DFT results

crystal & space group & functional & remark & result \\
\hline
orthorhombic LiNiSi$_{2}$ & Cmcm, #63 & PBE & - & unit cell volume 209.1 Å³; number of atoms in the cell 16 \\
rhombohedral IrZn$_{2}$Cu$_{4}$ & R3m, #160 & r2SCAN & - & unit-cell volume (hexagonal axes) 267.0 Å³; number of formula units Z 3 \\
trigonal Cu$_{2}$Ge$_{2}$HI$_{3}$ & P3m1, #156 & HSE06+D3 & - & unit cell volume 197.8 Å³; number of atoms in the cell 8; volume per atom 24.73 Å³ \\
hexagonal Ti$_{2}$WCu$_{6}$ & P6/mmm, #191 & r2SCAN & - & unit cell volume 116.4 Å³; number of atoms in the cell 9; volume per atom 12.93 Å³ \\
Ni2TaAl & Fm-3m & r2SCAN+D3 & - & cell volume V 206.2 Å³; number of atoms in the cell 16 \\
Cr2SiO4 & Fddd & PBEsol & it relaxed far from the starting structure & unit cell volume (Z = 8) 591.9 Å³ \\
rock-salt CsCl & Fm$\bar{3}$m, #225 & rSCAN & - & conventional cell volume (8 atoms) 342.7 Å³ \\
La3Si2 & P4/mbm & r2SCAN & - & unit cell volume 282.8 Å³; number of formula units Z 2 \\